DFT (PBE) run on HfC (space group No. 194) finished: unit cell volume = 59.46 Å³, number of atoms in the cell = 4
DFT (PBEsol) run on K2TaNbO6 (space group No. 5) finished: cell volume = 313.4 Å³, number of formula units Z = 2, volume per atom = 15.67 Å³
PET-MAD-S 1.6 (machine-learned potential) run on Pb2BiI (space group No. 166) finished: unit cell volume (hexagonal axes, 12 atoms) = 460.0 Å³
DFT (PBE) run on CsSnClI2 (space group No. 123) finished: unit cell volume = 225.0 Å³, number of atoms in the cell = 5, volume per atom = 44.99 Å³
PET-OMAD-S (machine-learned potential) run on CdZnSe2 (space group No. 160) finished: volume of the unit cell (hexagonal axes) = 302.2 Å³, number of atoms in the cell = 12, volume per atom = 25.19 Å³
OFR2 run on BaSrO8 (space group No. 5) finished: conventional cell volume = 259.0 Å³, number of formula units Z = 2
DFT (PBEsol) run on NaYO2 (space group P63/mmc) finished: unit cell volume = 110.9 Å³, number of formula units Z = 2
DFT (r2SCAN) run on Rb4RhO5 (space group I4) finished: conventional cell volume (20 atoms) = 427.0 Å³, volume per atom = 21.35 Å³
SCAN+rVV10 run on MgZn5S6 (space group No. 156) (remark: doubtful: the cell isn't fully relaxed) finished: volume of the conventional unit cell = 236.5 Å³, number of atoms in the cell = 12, volume per atom = 19.70 Å³
DFT (PBE) run on ScLa2AlO6 (space group R3) finished: cell volume (hexagonal axes) = 409.4 Å³, number of atoms in the cell = 30, volume per atom = 13.65 Å³
DFT (LDA) run on Y2Cu3Al2 (space group No. 12) finished: conventional cell volume = 239.5 Å³, number of formula units Z = 2
r²SCAN+rVV10 run on Ra28In24OSe19 (space group No. 8) finished: unit-cell volume (Z = 2) = 5214 Å³, volume per atom = 36.21 Å³
r²SCAN+D4 run on tetradymite (Bi2Te2S) finished: unit cell volume (hexagonal axes) = 483.9 Å³, number of atoms in the cell = 15, volume per atom = 32.26 Å³
DFT (PBEsol) run on Sr2BiTaO6 (space group No. 25) finished: unit cell volume (Z = 1) = 166.4 Å³
DFT (PBEsol) run on MgHg4Se2S2Te (space group No. 5) finished: cell volume = 1116 Å³, number of formula units Z = 4
SevenNet-l3i5 (machine-learned potential) run on Na2BeO2 (space group I4/mmm) finished: unit cell volume = 131.5 Å³, number of atoms in the cell = 10, volume per atom = 13.15 Å³
DFT (r2SCAN) run on β-HgS (space group F-43m) finished: cell volume V = 208.3 Å³, number of atoms in the cell = 8
r²SCAN+rVV10 run on Rb2Na2P2Se6 (space group C2/m) finished: unit-cell volume = 716.6 Å³, number of formula units Z = 2
DFT (PBEsol) run on Mg2GeSiN4 (space group I-4) (remark: doubtful: it relaxed to a cell whose proportions differ from the given one's by over 8%) finished: unit-cell volume (16 atoms) = 178.6 Å³, volume per atom = 11.17 Å³
DFT (PBE) run on DyFe4Zn8 (space group Fmmm) finished: unit-cell volume (Z = 4) = 770.1 Å³
DFT (PBE) run on In2GaAlAs3P (space group No. 25) finished: volume of the conventional unit cell = 205.4 Å³, number of formula units Z = 1
hybrid DFT (HSE06) run on BaSn2O5 (space group No. 65) finished: unit-cell volume (16 atoms) = 217.4 Å³, volume per atom = 13.59 Å³
DFT (r2SCAN) run on Pa4H15 (space group No. 220) finished: volume of the conventional unit cell = 688.6 Å³, number of formula units Z = 4
SevenNet-l3i5 (machine-learned potential) run on Zn2SSe (space group No. 186) finished: unit cell volume = 175.6 Å³, number of formula units Z = 2
DFT (PBEsol) run on AgBiS2 (space group P4/mmm) finished: cell volume = 85.73 Å³, number of atoms in the cell = 4, volume per atom = 21.43 Å³
optB88-vdW run on B4 MgSe finished: unit-cell volume = 108.0 Å³, number of formula units Z = 2
DFT (r2SCAN) run on Mg2MoO5 (space group P21/m) finished: cell volume V = 190.7 Å³, number of formula units Z = 2
DFT (PBEsol) run on Zn2In2S5 (space group No. 160) finished: unit cell volume (hexagonal axes, 27 atoms) = 582.9 Å³
DFT (PBEsol) run on T′-La2PdO4 (space group No. 139) finished: volume of the unit cell = 203.5 Å³, number of atoms in the cell = 14, volume per atom = 14.53 Å³
DFT (r2SCAN) run on Te (space group No. 221) finished: unit cell volume (1 atom) = 32.36 Å³
DFT (r2SCAN) run on Ca3In2Sn (space group No. 65) finished: conventional cell volume = 339.9 Å³, number of formula units Z = 2
MACE-MPA-0 (machine-learned potential) run on L12 Fe3Ga finished: conventional cell volume (Z = 1) = 49.04 Å³, volume per atom = 12.26 Å³